First-principles data

GGA-PBEsol gives molybdenum(IV) telluride (MoTe2) (space group Pnnm) a cell volume (Z = 2) of 138.6 Å³.
HSE predicts that CoPt3 (space group C2/m) has a volume of the conventional unit cell of 117.7 Å³ and a number of formula units Z of 2.